Calculated properties

Sr3B2S6 (space group C2/c), S on B's site / r2SCAN with HSE06 band edges / zero-phonon line for electron capture in charge state 0: 1.94 eV / relaxation energy for electron capture in charge state 0: 0.82 eV / ⟨ħω⟩ (e⁻ capture, initial q = 0): 25 meV / lower-bound Huang-Rhys factor for capture of an electron by the defect with charge 0: 32.5 / classical energy barrier to non-radiative electron capture by the defect in charge state 0: 0.39 eV / emission maximum assuming radiative electron capture by a center of charge 0: 1.13 eV
wolframite-type ScTaO4 (space group P2/c, no. 13), native O interstitial / HSE / zero-phonon line for electron capture in charge state +1: 4.75 eV / relaxation energy for electron capture in charge state +1: 1.51 eV / ⟨ħω⟩ (e⁻ capture, initial q = +1): 77 meV / lower-bound Huang-Rhys factor for capture of an electron by the defect with charge +1: 19.7 / classical energy barrier to non-radiative electron capture by the defect in charge state +1: 1.73 eV / emission maximum assuming radiative electron capture by a center of charge +1: 3.24 eV